First-principles data

At the revPBE+SOC level, tetragonal Sr₂MgWO₆ shows a unit cell volume (20 atoms) of 260.2 Å³.
According to r2SCAN+rVV10, In4HfSe8 in R3m has a unit cell volume (hexagonal axes, 39 atoms) of 1033 Å³ and a volume per atom of 26.48 Å³.
According to PBE, SrPbTi₂O₆ (strontium lead titanium oxide) in Cmcm, orthorhombic has a unit cell volume (Z = 4) of 493.8 Å³.
According to r2SCAN, WCo₇ intermetallic in P6̄m2, hexagonal has a unit cell volume (Z = 1) of 88.64 Å³ and a volume per atom of 11.08 Å³.